r²SCAN gives NiCu4Au2 (I4/mmm) an absorption of a small sphere in water (400 to 700 nm) of 20 μm²/μm³ and an absorption of a small sphere in water (700 to 1350 nm) of 5.4 μm²/μm³.

r2SCAN+rVV10 predicts that KPrS₂ (R3̄m, rhombohedral) has a rms displacement along one axis at 0 K (K) of 0.061 Å, a rms displacement along one axis at 0 K (Pr) of 0.036 Å and a rms displacement along one axis at 0 K (S) of 0.053 Å.

HSE06 gives Br₄IK (I4/mcm, tetragonal) a calculated least direct gap of 2.63 eV, a calculated band gap with spin-orbit coupling of 2.33 eV and a calculated least direct gap with spin-orbit coupling of 2.37 eV.

r²SCAN gives a (201̄)-oriented surface of B₄Ni₅Pr₂ (C2/m, monoclinic) (top layer B, then Pr) a surface energy of 1.88 J/m².

r2SCAN+rVV10 predicts that S₂TeY₂ (P3̄m1, trigonal) has an electron density of states mass of 1.0 m_e, an effective density of conduction states at 300 K of 2.6e+19 per cm³, a distance to the next conduction band of 1.20 eV, a hole mass of 0.49 m_e, a hole density of states mass of 0.46 m_e and an effective density of valence states at 300 K of 7.8e+18 per cm³.

r²SCAN predicts that Bi on Ge(111) has an interface energy of 0.36 J/m².

r2SCAN+rVV10 gives Na3Sc3PaSe8 (R-3m) an electron effective mass of 0.88 electron masses.

r²SCAN gives a (101̄1)-oriented surface of Ca₄O₆Pt (R3̄c, rhombohedral) (top layer Ca, then O, from the bulk band edges) a surface electron affinity of 1.45 eV.